First-principles data

Sn2SeS3 (space group Cm), at 600 K
functional: r2SCAN+rVV10
median vg (heat carriers, lowest-κ direction): 1.3 km s⁻¹
median lifetime of phonons carrying heat along the worst-conducting direction: 36 ps

Cu2ZnGeS2.5Se1.5 (space group I-42m), random solid solution
functional: r2SCAN
enthalpy of mixing: 7.3 meV per atom
regular-solution interaction parameter: 0.062 eV per shared site
density ρ: 4.89 g/cm³
departure of the cell volume from Vegard's law (positive if larger): -0.1 %